cubic LiCu (space group No. 227) was studied in r2SCAN meta-GGA, where its volume of the unit cell equals 200.2 Å³ and its number of formula units Z equals 8. orthorhombic CaFeP2 (space group No. 66) was studied in r2SCAN meta-GGA, where its volume of the unit cell equals 291.2 Å³ and its number of atoms in the cell equals 16. trigonal In3Ga3P5As (space group No. 156) was studied in PET-MAD-S 1.6 (machine-learned potential), where its volume of the unit cell equals 280.2 Å³, its number of atoms in the cell equals 12 and its volume per atom equals 23.35 Å³. Within rigid-ion Morse (force field), Mg3Mn4O7 (space group Immm) is found to have a volume of the unit cell of 289.2 Å³ and a number of atoms in the cell of 28. cubic Fr4SnTe4 (space group No. 218) was studied in r2SCAN+rVV10, where its volume of the unit cell equals 3781 Å³ and its number of atoms in the cell equals 72. orthorhombic TaNbRu3 (space group No. 63) was studied in DFT-LDA, where its volume of the unit cell equals 301.7 Å³, its number of formula units Z equals 4 and its volume per atom equals 15.09 Å³. monoclinic Ra3GaN3 (space group No. 14) was studied in r2SCAN meta-GGA, where its volume of the unit cell equals 617.7 Å³, its number of formula units Z equals 4 and its volume per atom equals 22.06 Å³. LaAgPt2Zn2 (space group Cccm) was studied in DFT (PBEsol), where its volume of the unit cell (Z = 4) equals 433.1 Å³. Ca2Co15Br2 (space group P-3) was studied in r2SCAN meta-GGA, where its volume of the unit cell equals 310.3 Å³, its number of formula units Z equals 1 and its volume per atom equals 16.33 Å³. Within PET-OMat-S (machine-learned potential), tetragonal Zr4IrGa (space group No. 97) is found to have a volume of the unit cell (12 atoms) of 242.4 Å³. Within PET-OMat-S (machine-learned potential), tetragonal MoRu4Ge3 (space group No. 139) is found to have a volume of the unit cell (16 atoms) of 228.9 Å³ and a volume per atom of 14.31 Å³. Within SCAN, cubic Sn3Si5 (space group No. 215) is found to have a volume of the unit cell (8 atoms) of 200.2 Å³ and a volume per atom of 25.02 Å³.